Calculated properties

IrRh2Fe3Co2 in Fmmm | DFT-PBEsol | unit-cell volume 384.2 Å³ | number of atoms in the cell 32
Al2Mo3Ti6W in I4mm | DFT-PBEsol | cell volume V 375.4 Å³ | number of formula units Z 2 | volume per atom 15.64 Å³